Calculated properties

Compound, Symmetry, Functional, Total spin magnetization with SOC [μB per formula unit]
Y8IrAg2, C2/m, r2SCAN meta-GGA, 1.02